DFT results

We ran r²SCAN on CaPd4CuSn2 in R-3m and found that its permittivity at 633 nm (ε1) is -4.5 and its permittivity at 633 nm (ε2) is 11.
We ran r²SCAN on SrRh2Zn2 in I4/mmm and found that its permittivity at 633 nm (ε1) is -1.3 and its permittivity at 633 nm (ε2) is 24.
We ran r2SCAN+rVV10 on In2BiAs in I-42d and found that its permittivity at 633 nm (ε1) is 8.6 and its permittivity at 633 nm (ε2) is 15.
We ran r²SCAN on Ir3Te4Se2 in C2/m and found that its permittivity at 633 nm (ε1) is 16 and its permittivity at 633 nm (ε2) is 13.
When half-Heusler ScPtBi is calculated with r²SCAN, the permittivity at 633 nm (ε1) is 20 and the permittivity at 633 nm (ε2) is 19.
We ran r²SCAN on RuIrTe4 in P2/m and found that its permittivity at 633 nm (ε1) is 20 and its permittivity at 633 nm (ε2) is 14.
We ran r²SCAN on LaRhGa6 in P4/mmm and found that its permittivity at 633 nm (ε1) is -3.3 and its permittivity at 633 nm (ε2) is 21.
We ran r2SCAN+rVV10 on Cu2VSe4 in P-42m and found that its permittivity at 633 nm (ε1) is 9.9 and its permittivity at 633 nm (ε2) is 7.2.
When Zr5Ru4Zn in P4/mmm is calculated with r²SCAN, the permittivity at 633 nm (ε1) is 2.9 and the permittivity at 633 nm (ε2) is 25.
When Ca2RhPtSn4 in Amm2 is calculated with r²SCAN, the permittivity at 633 nm (ε1) is 2.1 and the permittivity at 633 nm (ε2) is 16.
When V5W2Mo4 in C2/m is calculated with r²SCAN, the permittivity at 633 nm (ε1) is -1.7 and the permittivity at 633 nm (ε2) is 27.
When LaYMg2Ag4 in R-3m is calculated with r²SCAN, the permittivity at 633 nm (ε1) is -6.2 and the permittivity at 633 nm (ε2) is 12.
We ran r²SCAN on V2WMn3 in P4/mmm and found that its permittivity at 633 nm (ε1) is 5.0 and its permittivity at 633 nm (ε2) is 18.